Computed values

r²SCAN run on anti-bixbyite N2Zn3 finished: volume = 11.5 Å³/atom
r²SCAN run on MgMn4S8 [R-3m] finished: volume = 19.2 Å³/atom